DFT results

According to derived from AMSET without the carriers' screening of phonons (r²SCAN's bands fitted to HSE06's, with spin-orbit coupling), and from the phonons' Boltzmann equation (r²SCAN), monoclinic As3 Bi1 Si2 Zn2 in C2, #5 has a ZT at optimal n-type doping (T = 300 K, calculated κL) of 0.0296.